DFT results

* K₃ScU₂O₉ in P3̄m1: r²SCAN mean Bader charge (K) 0.85 e, mean Bader charge (Sc) 2.14 e, mean Bader charge (U) 2.98 e, mean Bader charge (O) -1.18 e
* MgRhAl₂ in Cmcm: r²SCAN mean Bader charge (Mg) 1.58 e, mean Bader charge (Rh) -3.90 e, mean Bader charge (Al) 1.16 e
* La₂ThS₅ in Pnma: r²SCAN mean Bader charge (La) 1.94 e, mean Bader charge (Th) 2.37 e, mean Bader charge (S) -1.25 e
* Ca2Pd3CuSi4 in P-4m2: r²SCAN mean Bader charge (Ca) 1.41 e, mean Bader charge (Pd) -1.17 e, mean Bader charge (Cu) -0.23 e, mean Bader charge (Si) 0.23 e
* Rb₂InI₃ in C2/m: r2SCAN+rVV10 mean Bader charge (Rb) 0.82 e, mean Bader charge (In) 0.64 e, mean Bader charge (I) -0.76 e
* Sc2Co3Ga9 in C2/c: r²SCAN mean Bader charge (Sc) 1.50 e, mean Bader charge (Co) -0.60 e, mean Bader charge (Ga) -0.13 e
* C₅H₄ClIN₄O in P2₁/c: r2SCAN+rVV10 mean Bader charge (C) 0.89 e, mean Bader charge (H) 0.49 e, mean Bader charge (O) -1.23 e, mean Bader charge (N) -1.29 e, mean Bader charge (I) 0.20 e, mean Bader charge (Cl) -0.17 e
* NaLi₃GeO₄ in I4₁/a: r²SCAN mean Bader charge (Na) 0.88 e, mean Bader charge (Li) 0.89 e, mean Bader charge (Ge) 2.37 e, mean Bader charge (O) -1.48 e
* Sr₃Ca₂Mg in Cmmm: r²SCAN mean Bader charge (Sr) 0.97 e, mean Bader charge (Ca) -0.47 e, mean Bader charge (Mg) -1.99 e
* TbRuGe in Pnma: r²SCAN mean Bader charge (Tb) 1.48 e, mean Bader charge (Ru) -0.97 e, mean Bader charge (Ge) -0.52 e
* Ni₂Ir in Immm: r²SCAN mean Bader charge (Ni) 0.22 e, mean Bader charge (Ir) -0.43 e
* C₂₀H₁₈N₄O₁₂S₂ in P1̄: r2SCAN+rVV10 mean Bader charge (C) 0.41 e, mean Bader charge (H) 0.34 e, mean Bader charge (O) -1.32 e, mean Bader charge (N) -1.33 e, mean Bader charge (S) 3.39 e
* ordered Hf₀.₅Ti₀.₅Zn in P4/mmm: r²SCAN mean Bader charge (Hf) 1.07 e, mean Bader charge (Ti) 0.98 e, mean Bader charge (Zn) -1.02 e
* Na₂MgPaS₄ in P2/m: r²SCAN mean Bader charge (Na) 0.86 e, mean Bader charge (Mg) 1.71 e, mean Bader charge (Pa) 2.19 e, mean Bader charge (S) -1.41 e
* Dy₃Os in Pnma: r²SCAN mean Bader charge (Dy) 0.95 e, mean Bader charge (Os) -2.84 e
* TlHgSbCl₆ in P3̄1c: r2SCAN+rVV10 mean Bader charge (Tl) 0.79 e, mean Bader charge (Hg) 0.97 e, mean Bader charge (Sb) 1.70 e, mean Bader charge (Cl) -0.58 e
* Ca₂Pd₆P in C2/m: r²SCAN mean Bader charge (Ca) 1.39 e, mean Bader charge (Pd) -0.46 e, mean Bader charge (P) -0.01 e
* Lu₂Ni₃Si₅ in Ibam: r²SCAN mean Bader charge (Lu) 1.66 e, mean Bader charge (Ni) -0.91 e, mean Bader charge (Si) -0.12 e
* CsNiPu₂S₄ in Cmcm: r²SCAN mean Bader charge (Cs) 0.79 e, mean Bader charge (Ni) 0.49 e, mean Bader charge (Pu) 1.77 e, mean Bader charge (S) -1.20 e
* C4H14Cl4N2Sn in P21/c: r2SCAN+rVV10 mean Bader charge (N) -1.16 e, mean Bader charge (H) 0.12 e, mean Bader charge (Sn) 2.16 e, mean Bader charge (C) 0.27 e, mean Bader charge (Cl) -0.64 e
* Mn₅Nb(PO₄)₆ in P1: r2SCAN+U mean Bader charge (Mn) 1.84 e, mean Bader charge (Nb) 2.99 e, mean Bader charge (P) 3.90 e, mean Bader charge (O) -1.48 e
* Nb₂V₃Rh in P6₃/mmc: r²SCAN mean Bader charge (Nb) 0.69 e, mean Bader charge (V) 0.20 e, mean Bader charge (Rh) -1.97 e
* TiCoRuGe in F4̄3m: r²SCAN mean Bader charge (Ti) 1.39 e, mean Bader charge (Co) -0.23 e, mean Bader charge (Ru) -1.03 e, mean Bader charge (Ge) -0.13 e
* BaPd₂Ga₃ in Cmcm: r²SCAN mean Bader charge (Ba) 1.20 e, mean Bader charge (Pd) -0.73 e, mean Bader charge (Ga) 0.09 e